DFT results

Within MACE-MPA-0 (machine-learned potential), yttrium silicide (Y2Si3) (space group Imm2) is found to have a conventional cell volume of 213.3 Å³, a number of atoms in the cell of 10 and a volume per atom of 21.33 Å³.

Within r2SCAN+rVV10, Na2Cu2MgSi2Se6 (space group C2) is found to have a unit-cell volume of 578.5 Å³ and a number of formula units Z of 2.

Within HSE06+D3, monoclinic tungsten(IV) oxide is found to have a cell volume V (Z = 4) of 130.1 Å³.

TaWCO (space group P3m1) was studied in PET-OMAD-S (machine-learned potential), where its cell volume V (Z = 1) equals 49.86 Å³.

CaSO4 (anhydrous calcium sulfate) (space group I41/a) was studied in HSE06, where its cell volume V equals 277.0 Å³ and its number of formula units Z equals 4.

the Mn-Co-Al compound MnCo2Al3 (space group P4/mmm) was studied in PET-OMat-S (machine-learned potential), where its unit cell volume (Z = 1) equals 72.37 Å³.

LiLaHfZrO6 (space group I-4) was studied in SevenNet-l3i5 (machine-learned potential), where its volume of the unit cell (20 atoms) equals 271.4 Å³.

V2O5 (space group P-1) was studied in HSE06 (remark: doubtful: it relaxed to a cell whose proportions differ from the given one's by over 8%), where its cell volume V equals 95.16 Å³ and its number of formula units Z equals 1.